Simulation summary

We ran r2SCAN meta-GGA on the (0001) surface of K2LiAlH6 [R-3m] (ending in half a plane of Li over K, from the bulk band edges) and found that its VBM depth below vacuum is 3.54 eV.
When LiHf2VF11 [C2/m] is calculated with r2SCAN+U, the ⟨q_Bader⟩(Li) is 0.94 e, the ⟨q_Bader⟩(Hf) is 2.93 e, the ⟨q_Bader⟩(V) is 1.67 e and the ⟨q_Bader⟩(F) is -0.77 e.